Calculated properties

fluorite-type LuH2 (space group Fm-3m) by DFT (r2SCAN) => volume of the conventional unit cell 124.3 Å³, number of formula units Z 4
Al2BeSe4 (space group Pnma, no. 62) by r2SCAN+rVV10 => cell volume 548.0 Å³, number of formula units Z 4
MoW2VSi8 (space group Pmmm, no. 47) by DFT (PBEsol) => conventional cell volume (Z = 1) 157.5 Å³
zinc hypophosphite (Zn(H2PO2)2) (space group Pmma, no. 51) by r2SCAN+rVV10 => cell volume V 247.1 Å³, number of formula units Z 2
rock-salt hafnium nitride (space group Fm-3m, no. 225) by DFT (r2SCAN) => conventional cell volume (8 atoms) 92.67 Å³
Ga2ZnSiN4 (space group I-42m, no. 121) by DFT-LDA => cell volume V 168.9 Å³, number of atoms in the cell 16
CrNaSe2 (space group P-3m1, no. 164) by MACE-MPA-0 (machine-learned potential) => volume of the conventional unit cell 85.38 Å³, number of formula units Z 1
BAl4P4As (space group R3m, no. 160) by PET-OMat-S (machine-learned potential) => volume of the conventional unit cell (hexagonal axes) 587.0 Å³, number of atoms in the cell 30, volume per atom 19.57 Å³
MoReO6 (space group P4/nmm, no. 129) by DFT (PBEsol) => volume of the unit cell (Z = 2) 216.0 Å³
InGeF6 (space group R-3) by r2SCAN+rVV10 => volume of the conventional unit cell (hexagonal axes) 321.6 Å³, number of formula units Z 3, volume per atom 13.40 Å³
V2KCl6 (space group P-31m, no. 162) by SevenNet-0 (machine-learned potential) => cell volume (9 atoms) 249.6 Å³
HfMgN2 (space group I-42d, no. 122) by DFT (PBEsol) => cell volume 222.4 Å³, number of atoms in the cell 16
ZnMgSe2 (space group I-42d, no. 122) by WC => unit cell volume 399.3 Å³, number of formula units Z 4
MnP-type zirconium monotelluride by DFT (PBEsol) => unit-cell volume (Z = 4) 189.8 Å³
Mn2HgO4 (space group I41/amd, no. 141) by r2SCAN+U => conventional cell volume (28 atoms) 344.1 Å³
PtMn3F8 (space group P-42m, no. 111) by DFT (PBEsol) => conventional cell volume (12 atoms) 145.3 Å³, volume per atom 12.11 Å³
Hg3CdSe3Te (space group Amm2, no. 38) by revTPSS => unit cell volume (16 atoms) 498.5 Å³
Hf3C2N (space group P-3m1) by DFT (r2SCAN) => cell volume V 73.32 Å³, number of atoms in the cell 6, volume per atom 12.22 Å³
Os3Sc3Ge2Si (space group P-62m, no. 189) by MACE-MPA-0 (machine-learned potential) => volume of the conventional unit cell (9 atoms) 144.0 Å³
manganese selenide (MnSe) (space group Fm-3m, no. 225) by DFT (PBEsol) (remark: not the ground state) => cell volume 143.6 Å³, number of atoms in the cell 8, volume per atom 17.95 Å³
LiCuCdBr4 (space group I-4) by DFT (PBE) => cell volume V (14 atoms) 414.5 Å³
Au8Zr (space group I4/mmm, no. 139) by EAM (force field) => conventional cell volume (18 atoms) 324.0 Å³
ZrVAs (space group I4/mmm) by hybrid DFT (HSE06) => conventional cell volume 196.7 Å³, number of formula units Z 4, volume per atom 16.39 Å³
Al3Tl3Se4Te2 (space group Cm, no. 8) by rVV10 => unit cell volume (24 atoms) 747.2 Å³, volume per atom 31.13 Å³
FePd6Au2 (space group C2/m) by DFT (r2SCAN) => cell volume V (Z = 2) 274.5 Å³
Ta2ZrN3 (space group P-3m1, no. 164) by DFT (PBEsol) => conventional cell volume 65.32 Å³, number of atoms in the cell 6
BaBF5 (space group Pmn21, no. 31) by PET-MAD-S 1.6 (machine-learned potential) => cell volume (Z = 2) 189.7 Å³
Zr2Hf3O4N (space group R3m, no. 160) by SevenNet-l3i5 (machine-learned potential) => volume of the unit cell (hexagonal axes) 368.3 Å³, number of formula units Z 3, volume per atom 12.28 Å³
In5Au4Ag (space group Pm, no. 6) by DFT (r2SCAN) => cell volume V 217.7 Å³, number of atoms in the cell 10
MoTiS2Te2 (space group P3m1, no. 156) by rVV10 => unit cell volume 138.8 Å³, number of formula units Z 1
Sn3Ga4InBa2 (space group P-4m2, no. 115) by DFT (r2SCAN) => cell volume V (Z = 1) 271.2 Å³
brookite titanium dioxide (space group Pbca, no. 61) by DFT (PBEsol) => unit cell volume (Z = 8) 255.6 Å³